With optB88-vdW, we obtain for the cesium zinc thallium fluoride CsZnTlF$_{4}$ (space group I4mm, #107) (+1% uniaxial strain along [001]) a volume of 18.4 Å³ per atom.

With r²SCAN+U, we obtain for the neodymium manganese oxide Nd$_{5}$Mn$_{2}$O$_{12}$ (space group C2/m, #12) a volume of 14.1 Å³ per atom.

With PET-OMAD-S+D3(BJ) (machine-learned potential), we obtain for the potassium lithium beryllium phosphide KLiBe$_{2}$P$_{2}$ (space group C2/m, #12) a volume of 15.7 Å³ per atom.

With HSE06 hybrid DFT, we obtain for the titanium palladium silicide TiPdSi (space group Pnma, #62) a volume of 14.6 Å³ per atom.